{"compound": "double perovskite Cs2NaFeCl6", "space_group": "Fm-3m", "method": "r2SCAN+U+rVV10", "mean Fe spin moment together with the spin it induces in its surroundings [Bohr magnetons]": 5}
{"compound": "Cs2 S8 Sr1 U3", "space_group": "R3m", "method": "r2SCAN+rVV10", "electron mass m* in the basal (ab) plane [mₑ]": 2.0}
{"compound": "Au2 Sn2 Y1", "space_group": "P2_1/m", "method": "r2SCAN meta-GGA", "L* value": 82, "colour parameter a*": -1, "b* value": 1, "CIELAB chroma C*": 2}
{"compound": "Al1 Cr1 W2", "space_group": "Immm", "method": "r2SCAN meta-GGA", "ε2 at 0.5 eV excluding the intraband (Drude) term": 36, "ε2 at 0.75 eV excluding the intraband (Drude) term": 31, "ε2 at 1 eV excluding the intraband (Drude) term": 29, "ε2 at 1.25 eV excluding the intraband (Drude) term": 30, "ε2 at 1.5 eV excluding the intraband (Drude) term": 31, "ε2 at 2 eV excluding the intraband (Drude) term": 31}